Within r2SCAN-L, KAgF3 in Pnma (remark: doubtful: it includes the strain energy of another functional's geometry) is found to have an energy of formation of -1.99 eV/atom.
Within r2SCAN, Sc3Pt3Si2 in Cmcm is found to have an energy of formation of -1.21 eV/atom.
Within HSE06, Mg11Ga18S36 in P1 is found to have an energy of formation of -1.03 eV/atom.
Within PBEsol, MoWC2 in P-6m2 is found to have an energy of formation of -0.24 eV/atom.
Within r2SCAN, BaIrPdGa2 in P4/nmm is found to have an energy of formation of -0.62 eV/atom.
Within HSE06, K2Te in Fm-3m is found to have an energy of formation of -1.15 eV/atom.
Within PET-OMat-S (machine-learned potential), CoIr2Si6 in P-3m1 is found to have an energy of formation of -0.46 eV/atom.
CsCl-type ScMg was studied in r2SCAN, where its energy of formation equals -0.04 eV/atom.
Within r2SCAN, SrVHO2 in P4/mmm is found to have an energy of formation of -2.28 eV/atom.
Within RPA@r2SCAN, HfTaF6 in Fm-3m (remark: doubtful: a missing or small moment may come from starting with too little spin, or none) is found to have an energy of formation of -2.84 eV/atom.
NbWMo2B4 in Amm2 was studied in r2SCAN, where its energy of formation equals -0.57 eV/atom.
TlSbF4 in C2 was studied in WC (remark: doubtful: it relaxed to a cell whose proportions differ from the given one's by over 8%), where its energy of formation equals -2.15 eV/atom.
Rb6ICl5 in C2/m was studied in r2SCAN+rVV10, where its energy of formation equals -2.17 eV/atom.
Within r2SCAN, ZrFeCo4 in F-43m is found to have an energy of formation of -0.17 eV/atom.
C16H8N2 in P-1 was studied in r2SCAN+rVV10, where its energy of formation equals 0.11 eV/atom.
Within r2SCAN, Ca3LaPt2 in Pmc21 is found to have an energy of formation of -0.82 eV/atom.
Within LDA, ordered ZrS1.5Te0.5 in P3m1 (remark: doubtful: it includes the strain energy of another functional's geometry) is found to have an energy of formation of -1.47 eV/atom.
Y3GeN in Pm-3m was studied in HSE06 (remark: doubtful: it includes the strain energy of another functional's geometry), where its energy of formation equals -1.10 eV/atom.
Cu2PdSiSe4 in I-42m was studied in r2SCAN, where its energy of formation equals -0.30 eV/atom.
In experiments on ThAl3 (P63/mmc), the formation enthalpy is -26.7 kcal/mol (298 K). Within r2SCAN, ThAl3 in P63/mmc is found to have an energy of formation of -0.43 eV/atom.
Mg4Ga2N in I41/amd was studied in mBEEF (remark: doubtful: it includes the strain energy of another functional's geometry), where its energy of formation equals -0.43 eV/atom.
Within r2SCAN, ZnRh2O4 spinel is found to have an energy of formation of -1.15 eV/atom.
TlSrSeBr in R3m was studied in r2SCAN+rVV10, where its energy of formation equals -1.65 eV/atom.
Nd3Ni2TaO9 in P21/c was studied in r2SCAN+U, where its energy of formation equals -3.02 eV/atom.
HfSnZrSe5Te in Cm was studied in r2SCAN+D3(BJ), where its energy of formation equals -1.07 eV/atom.
Within r2SCAN, Hf2Rh3Cd in P4/mmm is found to have an energy of formation of -0.83 eV/atom.
Within r2SCAN+U, K2Ni2Mo3O12 in P21/c is found to have an energy of formation of -1.93 eV/atom.
Measurements on Mg3Sb2 (P-3m1) find a formation enthalpy of -68.1 kcal/mol. Within PBE+D3, Mg3Sb2 in P-3m1 is found to have an energy of formation of -0.37 eV/atom.
Within r2SCAN, TiPdAu4 in P21/m is found to have an energy of formation of -0.25 eV/atom.
Within r2SCAN, YCuAl3 in I4mm is found to have an energy of formation of -0.49 eV/atom.
Ga3AlP2N2 in Pm was studied in MACE-MPA-0 (machine-learned potential), where its energy of formation equals -0.44 eV/atom.
Within r2SCAN+rVV10, CsVH2Cl8 in C2/m is found to have an energy of formation of -1.25 eV/atom.